According to r²SCAN, CuCo4InSe8 (space group #216) has a bulk modulus of 93 GPa. According to PET-OMAD-S (machine-learned potential), CaCdBr2 (space group #166) has a volume of 38 Å³/atom. According to Boltzmann equation in r²SCAN+rVV10, Sr4SiBi4 (space group #218) (temperature: 300) has a mean lattice thermal conductivity at 300 K by the Boltzmann equation in r2SCAN of 1.11 W/(m K), a lattice thermal conductivity in its worst direction at 300 K by the Boltzmann equation in r2SCAN of 1.11 W/(m K), a ratio of the best direction's lattice thermal conductivity to the worst's at 300 K by the Boltzmann equation in r2SCAN of 1.00 and a mean width of the phonons, as a share of their frequency, in r2SCAN with dispersion forces at 300 K of 1.6 %. At the PBEsol level, CaGaF5 (space group #12) (remark: doubtful: it relaxed to a cell whose proportions differ from the given one's by over 8%) shows a formation energy of -3.2 eV/atom. According to PET-MAD-S 1.6 (machine-learned potential), hexagonal Ti3Sn has a volume of 18 Å³/atom. At the r²SCAN+U+rVV10 level, NiMn3O8 (space group #166) shows an electron effective mass of 1.20 m_e. According to rVV10, MnSeF (space group P3m1) has a density of states within about 0.2 eV of the Fermi level of 0.375 states/eV per atom, a mean Fermi velocity of 2.817 10⁵ m/s, a spin polarisation near the Fermi level of 99.74 % and a largest spin moment on one atom of 3.787 μB. At the r²SCAN level, MgB (space group R-3m) shows a volume of 13 Å³/atom. According to r²SCAN+rVV10, SnSbTe3 (space group #11) has a formation energy of -0.2 eV/atom. At the HSE06 level, NdP5 (space group #11) (remark: 4f levels left out) shows a calculated band gap of 0.6 eV. According to r²SCAN, SrCr5Se8 (space group #8) has a magnetic moment of 1.1 μB/atom. According to r²SCAN, UBN (space group #63) has a density of 12.22 g/cm³, an energy above competing phases of -39 meV/atom, a cohesive energy of 6.70 eV/atom and a states at Fermi level of 0.28 per eV per atom. In the lab, it shows a density of 12.39 g/cm³ (orthorhombic, X-ray density from lattice parameters, X-ray diffraction).